First-principles data

With r2SCAN, we obtain for a neutral vacant Co site in tetragonal YCo2B2 (I4/mmm, no. 139) (Co-rich growth conditions) a formation energy before relaxation of 3.39 eV and a ΔM_tot of 0.0 Bohr magnetons. With r2SCAN, we obtain for a neutral vacant O site in tetragonal BaLa2In2O7 (P42/mnm, no. 136) (4g site at (0.3, 0.7, 0), under O-rich conditions) a formation energy before relaxation of 4.95 eV and a ΔM_tot of 0.0 Bohr magnetons. Calculations on a neutral vacant Se site in rhombohedral Th8Co3IrSe4 (R-3m, no. 166) (in the selenium-rich limit, 9e position at fractional coordinates 0.5, 0, 0) with r2SCAN+rVV10 yield a formation energy before relaxation of 4.54 eV and a ΔM_tot of 0.0 Bohr magnetons. With r2SCAN, we obtain for a neutral K vacancy in KSc2F7 (Cmmm) (K-rich) a formation energy before relaxation of 8.02 eV and a ΔM_tot of 1 Bohr magnetons.